Calculated properties

[r²SCAN] orthorhombic TiZn intermetallic [#65]: density of states within about 0.4 eV of the Fermi level = 0.631 states/eV per atom, resistivity times mean free path, ρλ (mean over directions) = 45.81 10⁻¹⁶ Ω m²
[r²SCAN] Ca3Cu3Ga6Sn2Si [C2], at 9 GPa: volume = 17.6 Å³/atom
[r2SCAN+rVV10] BeO2H2(001) with an YPt3(100) overlayer: shortest distance across = 2.14 Å, interface dipole = 0.479 eV
[r2SCAN+rVV10] monoclinic yttrium neptunium bromide (YNpBr6) [#5]: electron mass (along a) = 11 m_e
[r2SCAN+rVV10] SmCrO4Cl [C2/m], (001) surface (remark: 4f levels left out): surface semilocal electron affinity = 6.07 eV, surface semilocal ionisation energy = 7.80 eV
[r2SCAN+rVV10] rhombohedral rubidium lanthanum cerium sulfide (Rb4LaCe3S8) [#166]: electrons per atom (filled shells, Ce 4f) = 1.2, band centre from the valence band top (filled shells, Ce 4f) = -0.31 eV, electrons per atom (filled shells, S 3p) = 4.9, band centre from the valence band top (filled shells, S 3p) = -2.98 eV
[r²SCAN] tetragonal Be8Sn7SiAs16(112) [#82] (remark: may be polar): surface energy = 0.96 J/m2
[r2SCAN+rVV10] monoclinic Rb4Y2CdHfO8 [#12]: volume = 16.1 Å³/atom